DFT results

a-Zr-Y-Si-O (cation ratio Zr:Y:Si = 63:30:7) was studied in r2SCAN with HSE06's shift (remark: a learned potential made the glass), where its theoretical optical band gap (Tauc) equals 5.21 eV and its index of refraction at 633 nm equals 2.086.